Crystal & Space group & Case & Theory & Remark & Defect acceptor level above the valence band edge [eV] & Ionisation energy of the defect's deepest level with respect to the closer band edge [eV] \\
\hline
In₂SbAs & P4̄m2, No. 115 & Fᵢ & a hydrogen-like model (on r2SCAN+rVV10's band mass) & a hydrogen-like estimate & 0.04 & 0.04 \\
Cd₄Te₃Se & Pmm2, No. 25 & Na_Cd & r2SCAN+rVV10, against HSE06's band edges & - & 0.21 & 0.21 \\
InAl₃As₄ & P4̄3m, No. 215 & Cd_In & r2SCAN, against HSE06's band edges & - & 0.18 & 0.18 \\
Be₂GaPN₄ & I4̄, No. 82 & Li_Be & r2SCAN, against HSE06's band edges & - & 0.95 & 0.95 \\